First-principles data

CaCe<sub>2</sub>PN<sub>5</sub> (space group I4/mcm) by r2SCAN => energy above hull 25 meV/atom, cohesive energy 5.56 eV/atom, density 5.98 g/cm³
Cs6Rb2Au2O (space group C2/m) by r2SCAN => volume 65 Å³ per atom
Ba<sub>2</sub>CuO<sub>4</sub> (space group I4/mmm) by r2SCAN => percent change of axes for 1 percent of volume (a) 0.31, percent change of axes for 1 percent of volume (c) 0.38
UCCl (space group C2/m) by r2SCAN+rVV10 => nearest neighbours (C–C) 1.39 Å, nearest neighbours (U–C) 2.28 Å, nearest neighbours (U–Cl) 2.81 Å
VFe<sub>3</sub> (space group Pm-3n) by PET-OMat-S (machine-learned potential) => shear modulus (Hill average) 86.24 GPa, Young's modulus (Hill average) 225.1 GPa, elastic constant C11 412.3 GPa, elastic constant C12 82.83 GPa, elastic constant C44 54.20 GPa, Poisson's ratio (Hill average) 0.305
BaGd2O4 (space group Fd-3m) by r2SCAN => mean Bader basin volume (Ba) 28.4 Å³, mean Bader basin volume (Gd) 15.3 Å³, mean Bader basin volume (O) 17.3 Å³
AcMoO<sub>4</sub> (space group I4<sub>1</sub>/a) by r2SCAN+U shifted to the HSE06 gap => refractive index at 589 nm (across c) 2.24, refractive index at 589 nm (along c) 2.09
johachidolite CaAlB<sub>3</sub>O<sub>7</sub>, V<sub>B</sub><sup>0</sup> defect (site 1 of 2), 48-site supercell by MGGAC => net spin moment of the cell 2.99 μB, largest spin moment on one atom 0.566 μB
Ni<sub>8</sub>GaAs<sub>2</sub> (space group Immm) by r2SCAN => unscreened plasma energy of free electrons 3.54 eV, least unscreened plasma energy over polarisations 2.99 eV, lowest plasmon 18.91 eV, plasmonic quality −ε1/ε2 at 633 nm 0.43, sunlight absorbed by an opaque piece 37 %, daylight through a 10 nm film 29 %
double perovskite La<sub>2</sub>MgSnO<sub>6</sub> by r2SCAN => gap slope with pressure 55.8 meV/GPa, calculated gap slope with log volume -8.21 eV, calculated least direct gap slope with log volume -8.70 eV, hydrostatic bulk modulus 147 GPa
C<sub>5</sub>H<sub>16</sub>NO<sub>5</sub>P (space group P-1) by r2SCAN+rVV10 => elastic constant (C44) 8.8 GPa, elastic constant (C55) 4.2 GPa, elastic constant (C66) 3.5 GPa, elastic constant (C14) 1.3 GPa, elastic constant (C15) 0.4 GPa, elastic constant (C16) -0.7 GPa
La<sub>2</sub>Ta<sub>2</sub>O<sub>7</sub>Br<sub>2</sub> (space group C2/m) by r2SCAN => formation energy -3.2 eV per atom
Al5As4Sb (space group I-4m2), +1% uniaxial strain along [001] by r2SCAN => lowest optical phonon at the zone centre (negative if imaginary) 64.92 cm⁻¹, mean lattice thermal conductivity at 300 K 47.75 W/(m K), lattice thermal conductivity across the c axis at 300 K 56.68 W/(m K), mean lattice thermal conductivity at 300 K with a single isotope of each element 48.29 W/(m K)
TaFe<sub>2</sub> (space group P6<sub>3</sub>/mmc) by r2SCAN => magnetic moment 1.4 μB per atom
Ti<sub>5</sub>NbMn<sub>6</sub> (space group Immm) by r2SCAN => formation energy -0.1 eV per atom
BaMgGeSe<sub>4</sub> (space group P4/nbm) by RS-DDH => calculated band gap 3.2 eV
Zr3Si2 on Si(001), with segregated Ag by r2SCAN => interface energy 0.92 J/m²
KBe<sub>2</sub>B<sub>3</sub>O<sub>7</sub> (11-2) surface (space group C2/c), outermost layer KBeO, subsurface Be, from the bulk band edges by r2SCAN => surface electron affinity 0.7 eV
BaAuSn (space group P6<sub>3</sub>/mmc) by TASK => density of states within about 0.2 eV of the Fermi level 0.913 states/eV per atom
YCrF<sub>6</sub> (space group C2/m) by HSE06 => calculated layer band gap 5.77 eV
Pd2O2F3 (space group C2/c) by r2SCAN => rms displacement along one axis at 0 K (Pd) 0.031 Å, rms displacement along one axis at 0 K (O) 0.053 Å, rms displacement along one axis at 0 K (F) 0.060 Å
Cu2ZnGeTe2S2 (space group Pmn21) by phonons at Γ and the response to a field (r2SCAN) => static permittivity, as AMSET was given it 12.0, polar phonon's effective energy 28 meV
RbCaAt3 (space group P63/mmc) by PET-MAD-S 1.6 (machine-learned potential) => elastic constant C44 2.03 GPa, Poisson's ratio (Hill average) 0.292, longitudinal speed of sound in a polycrystal 1.806 km/s, transverse speed of sound in a polycrystal 0.979 km/s, elastic Debye temperature 88.97 K
ScAl<sub>3</sub>C<sub>3</sub> (space group P6<sub>3</sub>/mmc), H<sub>i</sub> defect, at the allowed chemical potentials that minimize its formation energy by r2SCAN with HSE06 band edges => formation energy with Fermi level in mid gap 0.89 eV